According to AM05, monoclinic C3LuTi3 (#9) (remark: doubtful: it includes the strain energy of another functional's geometry) has a formation energy of -0.6 eV per atom.
According to r2SCAN+U+rVV10 shifted to the HSE06 gap, CuMn3Br8 (C2/m) has a n_∞ of 2.08, an electronic part of the relative permittivity (ε_el) of 4.31, a refractive index n (λ = 589 nm) of 2.14, a Δn(λ → ∞) of 0.130, a double refraction for 589 nm light of 0.186 and a direct-transition absorption onset at α = 1 × 10⁴ cm⁻¹ of 1.67 eV.